* InPO4 [I-4]: SG4 shear modulus (Hill average) 9.75 GPa, Young's modulus (Hill average) 24.46 GPa, elastic constant C11 35.23 GPa, elastic constant C12 -0.92 GPa, elastic constant C13 14.08 GPa
* Mg2Ba2P2O [I4/mmm]: GGA-PBEsol shear modulus (Hill average) 33.62 GPa, Young's modulus (Hill average) 81.09 GPa, elastic constant C11 107.8 GPa, elastic constant C12 43.58 GPa, elastic constant C13 17.30 GPa
* Zn2ZrSb [I-4m2]: MACE-MPA-0 (machine-learned potential) shear modulus (Hill average) 61.82 GPa, Young's modulus (Hill average) 153.6 GPa, elastic constant C11 163.7 GPa, elastic constant C12 90.35 GPa, elastic constant C13 50.30 GPa, elastic constant C33 186.4 GPa
* ordered MgSe0.5Te0.5 [P3m1]: r²SCAN shear modulus (Hill average) 15.25 GPa, Young's modulus (Hill average) 40.87 GPa, elastic constant C11 64.61 GPa, elastic constant C12 34.57 GPa, elastic constant C13 29.14 GPa
* AuLiKAs [R3m]: MACE-MPA-0 (machine-learned potential) shear modulus (Hill average) 12.61 GPa, Young's modulus (Hill average) 33.19 GPa, elastic constant C11 89.28 GPa, elastic constant C12 33.89 GPa, elastic constant C13 4.73 GPa, elastic constant C33 39.36 GPa
* TiGe2O6 [P-31m]: LDA shear modulus (Hill average) 142.7 GPa, Young's modulus (Hill average) 359.1 GPa, elastic constant C11 449.5 GPa, elastic constant C12 181.3 GPa, elastic constant C13 165.6 GPa
* Y2LaK3Te6 [C2/m]: GGA-PBEsol shear modulus (Hill average) 17.11 GPa, Young's modulus (Hill average) 42.85 GPa, highest zone-centre vibration of the computed cell 170.4 cm⁻¹, energy of mixing from KLaTe2 and KYTe2 in the R-3m structure 3.743 meV/atom, Poisson's ratio (Hill average) 0.253, longitudinal speed of sound in a polycrystal 3.322 km/s
* Pb2SrTe3 [Immm]: PET-MAD-S 1.6 (machine-learned potential) shear modulus (Hill average) 20.49 GPa, Young's modulus (Hill average) 52.23 GPa, Poisson's ratio (Hill average) 0.275, longitudinal speed of sound in a polycrystal 3.105 km/s, transverse speed of sound in a polycrystal 1.731 km/s, elastic Debye temperature 174.1 K